| Formula | Space group | Functional | Result |
|---|---|---|---|
| AgTe2 | No. 205 | r2SCAN+rVV10 | magnetic moment 0.00 μB/atom |
| Au5In2Ge | No. 1 | r²SCAN | states at the Fermi level per eV per atom of its element (Au 5d) 0.086; states at the Fermi level per eV per atom of its element (In 5s) 0.13; states at the Fermi level per eV per atom of its element (In 5p) 0.32; states at the Fermi level per eV per atom of its element (Ge 4s) 0.061; states at the Fermi level per eV per atom of its element (Ge 4p) 0.43 |
| MnFe2 | I4/mmm | r²SCAN | largest atomic moment 3.25 μB; magnetisation 0.00 T; size of the spin polarisation at Fermi level 0.00 %; lead of parallel spins over the best other order -31 meV per magnetic atom |
| CaCu4Si2 | I4/mcm | r²SCAN | colour CIELAB (L*) 71; colour CIELAB (a*) -1; colour CIELAB (b*) -4; colour CIELAB (C*) 4 |
| C30H8F10N4 | No. 2 | r2SCAN+rVV10 shifted to the HSE06 gap | refractive index at 589 nm (at 25° from b) 1.77; refractive index at 589 nm (at 18° from c) 2.36; refractive index at 589 nm (at 40° from a) 3.61 |
| KLi2As | No. 59 | r²SCAN | energy above hull 0.0 meV/atom; cohesive energy 2.44 eV/atom; density 2.28 g/cm³ |
| Ta2WCu | Fm-3m | LDA | density of states within about 0.2 eV of the Fermi level 0.849 states/eV per atom; mean Fermi velocity 3.515 10⁵ m/s |
| Fd-3m YRh2(111)/P-3m1 SrMg2N2(0001) junction | - | r2SCAN+rVV10 | shortest distance across 2.12 Å; interface dipole 0.95 eV |
| P4_12_12 Ti5Si4(001)/I-43d Cu15Si4(100) junction | - | r2SCAN+rVV10 | work of separation 3.48 J/m²; shortest distance across 2.33 Å; contact potential -1.08 eV |
| Ti4Cr2In5 | No. 10 | r²SCAN | states at the Fermi level per eV per atom of its element (Ti 3d) 0.70; states at the Fermi level per eV per atom of its element (Cr 3d) 0.42; states at the Fermi level per eV per atom of its element (In 5s) 0.022; states at the Fermi level per eV per atom of its element (In 5p) 0.19 |
| Hf2Pd2Ge | No. 127 | r²SCAN | states at the Fermi level 0.34 per eV per atom |
| Zn2Sb2O7 | No. 12 | GGA-PBEsol | electron effective mass 0.26 m_e |